Crystal, Space group, System, Functional, Lowest optical phonon at the zone centre (negative if imaginary) [cm⁻¹]
CuPt3Al8, Pm-3m, -, r2SCAN, 107.1
AlB2-type NbB2, P6/mmm, +2.4% shear strain between [11-20] and [0001], PBEsol, 424.0